Computed values

mBEEF gives Pd₅Fe₄ (space group I4/mmm, #139) a unit cell volume of 247.3 Å³, a number of atoms in the cell of 18 and a volume per atom of 13.74 Å³.
DFT (PBEsol) gives HgMgSe₂ (space group P4/mmm, #123) a cell volume of 87.17 Å³ and a number of formula units Z of 1.